At the vdW-DF-cx level, TiSn2O6 (P-31m, No. 162) (33% unlike-species pairs, P-31m ordering) (remark: doubtful: it includes the strain energy of another functional's geometry) shows an energy difference ΔE with respect to the P-31m arrangement having 67% dissimilar-atom pairs of -56.32 meV per atom.